Simulation summary

Compound; Symmetry; Method; Result
Ca4Ni3In16; P4/mmm; r2SCAN; "unscreened free-electron (Drude) plasma energy 3.28 eV; minimum unscreened plasma energy over polarizations 3.10 eV; lowest-energy plasmon 11.85 eV; −ε1/ε2 at 633 nm 0.65; solar-weighted absorptance of an optically thick sample 29 %; T_lum (film thickness 10 nm) 17 %"
Nb2Co3Zn; P63/mmc; r2SCAN; "unscreened free-electron (Drude) plasma energy 3.00 eV; minimum unscreened plasma energy over polarizations 2.94 eV; lowest-energy plasmon 18.72 eV; solar-weighted absorptance of an optically thick sample 37 %; T_lum (film thickness 10 nm) 15 %; spectral extent of optical hyperbolicity 0.00 eV"
Ca2RhPtSn4; Amm2; r2SCAN; "unscreened free-electron (Drude) plasma energy 4.34 eV; minimum unscreened plasma energy over polarizations 3.92 eV; lowest-energy plasmon 13.49 eV; solar-weighted absorptance of an optically thick sample 45 %; T_lum (film thickness 10 nm) 27 %; spectral extent of optical hyperbolicity 0.00 eV"
La3Ni3Cu; Cmcm; r2SCAN; "unscreened free-electron (Drude) plasma energy 2.73 eV; minimum unscreened plasma energy over polarizations 2.45 eV; lowest-energy plasmon 11.56 eV; −ε1/ε2 at 633 nm 0.05; solar-weighted absorptance of an optically thick sample 39 %; T_lum (film thickness 10 nm) 20 %"
Y4CuS2; Cmcm; r2SCAN; "unscreened free-electron (Drude) plasma energy 2.12 eV; minimum unscreened plasma energy over polarizations 1.60 eV; lowest-energy plasmon 12.96 eV; −ε1/ε2 at 633 nm 0.02; solar-weighted absorptance of an optically thick sample 52 %; T_lum (film thickness 10 nm) 47 %"
AgMgSn2Se4; P2/m; r2SCAN; "unscreened free-electron (Drude) plasma energy 3.02 eV; minimum unscreened plasma energy over polarizations 2.69 eV; lowest-energy plasmon 15.90 eV; interband threshold energy Eib 0.62 eV; solar-weighted absorptance of an optically thick sample 63 %; T_lum (film thickness 10 nm) 44 %"
Pd3Au4Zn4; Immm; r2SCAN; "unscreened free-electron (Drude) plasma energy 6.79 eV; minimum unscreened plasma energy over polarizations 6.55 eV; −ε1/ε2 at 633 nm 1.5; solar-weighted absorptance of an optically thick sample 25 %; T_lum (film thickness 10 nm) 42 %; spectral extent of optical hyperbolicity 0.00 eV"
Pt2SbTe2; P63/mmc; r2SCAN+rVV10; "unscreened free-electron (Drude) plasma energy 3.73 eV; minimum unscreened plasma energy over polarizations 3.50 eV; lowest-energy plasmon 18.84 eV; −ε1/ε2 at 633 nm 0.03; solar-weighted absorptance of an optically thick sample 39 %; T_lum (film thickness 10 nm) 22 %"